r²SCAN gives Sc3Cu3Sb4 (I-43d) a quadrupole coupling size (Cu) of 4.87 MHz, a highest NQR line (Cu) of 2.44 MHz, a field gradient Vzz (Sb) of -13.1 ×10²¹ V/m², a field gradient's asymmetry (Sb) of 0.00, a quadrupole coupling size (Sb) of 171 MHz and a highest NQR line (Sb) of 51.4 MHz.
r²SCAN gives CdAlSbTe (R3m) an electronic permittivity by r2SCAN of 8.96.
HSE gives Pd14BiSb (P4/mmm) a calculated band gap of 0.00 eV.
r2SCAN with HSE06 band edges predicts that the Au/ZnTe(001) interface (remark: this method failed a lab check: a barrier's change between two contacts on one III–V crystal; this method failed a lab check: a barrier's change between two nitrides or other such compounds on Si or Ge) has an electron barrier of 1.22 eV and a hole barrier of 0.74 eV. As measured, Au on ZnTe has a Schottky barrier for holes of 0.65 eV.
HSE predicts that Sc2GeS (R-3m) has a volume of 19.4 Å³ per atom.
r²SCAN gives the (210) surface of W2C (Pnnm) a work function of 4.70 eV. When W2C (phase not stated) is measured, the work function is 4.58 eV (Richardson constant 190 A/cm2K2).
r²SCAN predicts that MnNi2CuN (P4/mmm) has a density of 7.74 g/cm³.
r2SCAN with HSE06 band edges predicts that a native bismuth interstitial in Ba2Bi2O5 (P21/c) (remark: further charges may be stable) has a transition level above valence band (+3/+1) of 1.74 eV, a transition level below conduction band (+3/+1) of 1.20 eV, a transition level above valence band (+1/-1) of 2.57 eV and a transition level below conduction band (+1/-1) of 0.37 eV.